First-principles data

We ran GFN1-xTB (tight binding) on BN (P-6m2) and found that its total energy per atom referenced to the wurtzite (B4) structure is 92.61 meV atom⁻¹.
We ran DFT-LDA on rock-salt cadmium(II) telluride (Fm-3m, cubic) (remark: doubtful: it includes the strain energy of another functional's geometry) and found that its total energy per atom referenced to the wurtzite (B4) structure is 97.90 meV atom⁻¹.